Simulation summary

We ran r2SCAN meta-GGA on Zn2HfMo4N8 (P2/m, #10) and found that its magnetic moment is 0.00 μB/formula unit.
We ran r2SCAN meta-GGA on CeRu3Al2 (P-3m1, #164) and found that its magnetic moment is 0.00 μB/formula unit.
When double perovskite Ba2NiMoO6 is calculated with r2SCAN+rVV10 (remark: other calculations of this phase find no net moment), the magnetic moment is 2.0 μB/formula unit.
When NdInOSe2 (P4/nmm, #129) is calculated with mTASK (remark: another spin order may be lower), the magnetic moment is 2.96 μB/formula unit.
We ran GGA-PBEsol on CrNbO4 (I-4m2) and found that its magnetic moment is 2.94 μB/formula unit.
When MnNb3S6 (P6_322, #182) is calculated with r2SCAN meta-GGA, the magnetic moment is 4.31 μB/formula unit.
We ran r2SCAN+rVV10 on Y2Mn2Te5 (C2/m) and found that its magnetic moment is 0.00 μB/formula unit.
When In2Sn17 (P-1, #2) is calculated with r2SCAN+rVV10, the magnetic moment is 0.00 μB/formula unit.